Computed values

- CaZrPt2As2 (space group P63/mmc, no. 194): r2SCAN energy above hull 35 meV/atom, cohesive energy 5.29 eV/atom, states at Fermi level 0.38 per eV per atom, unenhanced Sommerfeld coefficient 5.40 mJ/(mol K²), density 9.40 g/cm³, formation energy with spin-orbit coupling -1.131 eV/atom